r2SCAN+rVV10 run on hexagonal BaCuBi in P6_3/mmc, No. 194, (10-12) surface plane, top layer CuBi, then 2 Ba finished: vacuum work function = 3.21 eV
BEEF-vdW run on orthorhombic TiNb2Si6 in C222, No. 21 finished: enthalpy of formation = -0.54 eV per atom
r²SCAN run on orthorhombic GeSiC in Ima2, No. 46, at 3 GPa finished: cell volume per atom = 13.3 Å3/atom
r2SCAN+rVV10 run on monoclinic La6BiSb2As3 in C2/m, No. 12 finished: mean Bader charge on lanthanum atoms = 1.63 e, mean Bader charge on bismuth atoms = -1.49 e, mean Bader charge on antimony atoms = -1.58 e, mean Bader charge on arsenic atoms = -1.70 e
r2SCAN+rVV10 run on CH3EuO7S in P41 finished: hull distance = 43 meV per atom, atomisation energy per atom = 4.77 eV per atom, density = 3.78 g/cm³
r²SCAN run on monoclinic Pt3Sn2Ge2 in C2/m, No. 12 finished: width of the energy range where the principal components of Re ε differ in sign = 0.00 eV, average interband ε₂ between 800 and 2500 nm = 44
r²SCAN run on Cu12GaAl3 in P4/mmm finished: interband part of Im ε(ω) at a photon energy of 3 eV = 11, interband part of Im ε(ω) at a photon energy of 5 eV = 7.2
r2SCAN+rVV10 run on orthorhombic Ca7As3N2 in Cmmm, No. 65 finished: unscreened free-electron (Drude) plasma energy = 1.99 eV, lowest unscreened intraband plasma energy over electric-field directions = 1.62 eV, lowest-energy plasmon = 6.33 eV, solar absorptivity of the opaque material = 75 %, visible light transmittance of a 10 nm film = 78 %, width of the energy range where the principal components of Re ε differ in sign = 0.05 eV
r2SCAN+rVV10 run on orthorhombic Cs2NaScP2 in Ibam, No. 72 finished: cesium electric field gradient (Vzz) = -3.29 ×10²¹ V/m², EFG asymmetry parameter η at the Cs site = 0.05, Cs quadrupolar coupling magnitude = 0.273 MHz, maximum cesium nuclear quadrupole resonance (NQR) frequency = 0.058 MHz, sodium electric field gradient (Vzz) = 1.13 ×10²¹ V/m², EFG asymmetry parameter η at the Na site = 0.99
MS-B86bl run on tetragonal MgAu5P in P4/mmm, No. 123 finished: average DOS within approximately ±0.2 eV of the Fermi level = 0.327 states/eV per atom
r2SCAN+rVV10 run on hexagonal Sr3GaN3(0001) covered by cubic ZnS(111)B, lattice match 2 finished: work per unit area to separate the interface into two free surfaces = 1.36 J/m^2, minimum interfacial distance = 1.89 Å, interface dipole (ID) = 1.25 eV
PET-OMat-S (machine-learned potential) run on monoclinic In3GaAl2P6 in Pm, No. 6, V_P (q = 0) (site 6 of 6), 24-atom cell, from the pure elements finished: E_form = 3.17 eV
rev-vdW-DF2 run on monoclinic Sb2O3 in P2_1/c, No. 14 finished: shortest Sb nearest-neighbor distance = 1.984 Å
r²SCAN run on tetragonal MgTi4Ni5 in P4/mmm, No. 123 finished: modulus of rigidity (G) = 42.2 GPa, elastic modulus = 115 GPa, Poisson's ratio = 0.36, density = 6.22 g/cm³, bulk modulus B = 139 GPa, universal anisotropy index A^U = 0.50
r²SCAN run on hexagonal Ta2GeB in P6_3/mmc, No. 194 finished: unscreened free-electron (Drude) plasma energy = 4.84 eV, lowest unscreened intraband plasma energy over electric-field directions = 3.79 eV, lowest-energy plasmon = 20.38 eV, solar absorptivity of the opaque material = 48 %, visible light transmittance of a 10 nm film = 27 %, width of the energy range where the principal components of Re ε differ in sign = 0.00 eV
HSE06 run on double perovskite Sr2MnTeO6 in P2_1/c, No. 14 finished: calculated energy gap = 2.57 eV
r2SCAN with HSE06 band edges run on dolomite-type BaTi(BO3)2 in R-3, interstitial H (remark: The perfect crystal gains by a distortion that a defect or a carrier set off in another calculation, so it is probably unstable at 0 K, and these numbers are for the undistorted form) finished: E_ZPL (hole capture, initial charge 0) = 3.24 eV, relaxation energy E_rel (hole capture, initial charge 0) = 1.02 eV, average phonon energy ⟨ħω⟩ for hole trapping at a defect of charge 0 = 100 meV, classical hole capture barrier from the configuration coordinate diagram (initial charge 0) = 1.21 eV, luminescence band maximum for radiative capture of a hole by the defect with charge 0 = 2.22 eV, FWHM at 300 K of the luminescence from hole capture by a centre of charge 0 = 0.77 eV
r2SCAN with HSE06 band edges run on orthorhombic ordered Cd0.2Zn0.8Se0.8S0.2 in Imm2, No. 44, Al_Zn, site 4d at 0 0.4 0.02, in the growth that favours it most finished: defect formation energy at the valence band maximum (q = +1) = -1.39 eV, defect formation energy at the valence band maximum (q = 0) = 0.88 eV
r2SCAN+D4 run on rhombohedral ordered WSe0.8S1.2 in R3m, No. 160 finished: modulus of rigidity (G) = 39 GPa, elastic modulus = 94 GPa
r²SCAN run on monoclinic InGeI2Br in Cm, No. 8 (remark: without LO-TO splitting) finished: top zone-centre optical mode = 196 cm-1
r²SCAN run on tetragonal Ruddlesden-Popper Sr3Hf2O7 finished: cell volume per atom = 14.7 Å3/atom
GGA-PBEsol run on tetragonal ScCoNiB2 in I-4m2, No. 119 finished: enthalpy of formation = -0.67 eV per atom
r²SCAN run on triclinic Sr8Al3 in P-1, No. 2 finished: DOS(EF) = 0.21 per eV per atom
r2SCAN+rVV10 run on triclinic GeB2O5 in P1, No. 1 finished: germanium electric field gradient (Vzz) = -5.80 ×10²¹ V/m², EFG asymmetry parameter η at the Ge site = 0.88, Ge quadrupolar coupling magnitude = 27.5 MHz, maximum germanium nuclear quadrupole resonance (NQR) frequency = 4.28 MHz